r2SCAN run on CuPd₃ in Pm3̄m, cubic finished: 400–700 nm absorption cross section per volume of a sphere in water in the small-particle limit = 16 μm²/μm³, 700–1350 nm absorption cross section per volume of a sphere in water in the small-particle limit = 3.5 μm²/μm³
r2SCAN run on LiPrSn in P63mc finished: 400–700 nm absorption cross section per volume of a sphere in water in the small-particle limit = 18 μm²/μm³, 700–1350 nm absorption cross section per volume of a sphere in water in the small-particle limit = 5.4 μm²/μm³